Calculations on Li3ScMo2Rh6 [Immm] with rev-vdW-DF2 yield a unit-cell volume (24 atoms) of 333.4 Å³. Calculations on RbInTe [P21/m] with GGA-PBEsol yield a unit-cell volume of 230.6 Å³ and a number of formula units Z of 2. Calculations on Nb2TiVO8 [Cm] with GGA-PBEsol yield a unit-cell volume of 300.6 Å³ and a number of formula units Z of 2. With r²SCAN, we obtain for GdTm(PO4)2 [I-4m2] a unit-cell volume of 286.6 Å³ and a number of atoms in the cell of 24. With revTPSS, we obtain for Sr3Ta2ZrO9 [P-3m1] a unit-cell volume (Z = 1) of 204.4 Å³. Calculations on Lu2InF7 [Cmmm] with r²SCAN yield a unit-cell volume (Z = 2) of 328.3 Å³. With r2SCAN+SOC, we obtain for Sr3Hg2Mg2P4 [P-3m1] a unit-cell volume (11 atoms) of 270.4 Å³. Calculations on Mg2CuInS4 [I-42m] with r²SCAN yield a unit-cell volume of 351.0 Å³ and a number of formula units Z of 2. Calculations on NaIrTe2 [P6_3/mmc] with MACE-MPA-0+D3(BJ) (machine-learned potential) yield a unit-cell volume (8 atoms) of 199.2 Å³ and a volume per atom of 24.90 Å³. Calculations on Sr2PdPtO6 [R-3] with r²SCAN yield a unit-cell volume (hexagonal axes) of 372.9 Å³, a number of formula units Z of 3 and a volume per atom of 12.43 Å³. With vdW-DF, we obtain for Li2CrO2 [P-3m1] a unit-cell volume (5 atoms) of 48.49 Å³. Calculations on NaHSeO4 [P21/c] with r²SCAN yield a unit-cell volume (28 atoms) of 358.3 Å³. With PBE+U, we obtain for Mn4AuNi3O12 [Im-3] a unit-cell volume of 402.4 Å³, a number of atoms in the cell of 40 and a volume per atom of 10.06 Å³. Calculations on Cu3S2 [P4mm] with WC yield a unit-cell volume of 73.48 Å³ and a number of formula units Z of 1. With TM, we obtain for SrRhNiGa2 [I-4m2] a unit-cell volume of 182.4 Å³ and a number of formula units Z of 2. Calculations on InAl2PAs2 [P3m1] with TM yield a unit-cell volume of 140.6 Å³, a number of formula units Z of 1 and a volume per atom of 23.43 Å³. With r2SCAN+SOC, we obtain for ZnGaSnSb3 [Imm2] a unit-cell volume of 369.0 Å³ and a number of formula units Z of 2. Calculations on VCr5Ga2 [P-4m2] with r²SCAN yield a unit-cell volume of 96.56 Å³ and a number of atoms in the cell of 8. With GGA-PBEsol, we obtain for Ca2PtSn [Cmc2_1] a unit-cell volume of 391.0 Å³ and a number of atoms in the cell of 16. Calculations on Sr2PdIn3 [Cm] with r2SCAN+SOC yield a unit-cell volume of 331.8 Å³ and a number of atoms in the cell of 12. With PET-OMat-S (machine-learned potential), we obtain for Al2InGaN3As [Amm2] a unit-cell volume of 237.2 Å³ and a number of formula units Z of 2. With r²SCAN, we obtain for Nb2GaC [R-3m] a unit-cell volume (hexagonal axes, Z = 3) of 175.2 Å³ and a volume per atom of 14.60 Å³. Calculations on Hf2Ni3Pd3 [P3m1] with r²SCAN yield a unit-cell volume (Z = 2) of 228.6 Å³ and a volume per atom of 14.29 Å³. With r²SCAN, we obtain for Ru2Rh2Ga3Sn2 [Cmmm] a unit-cell volume of 282.8 Å³ and a number of atoms in the cell of 18.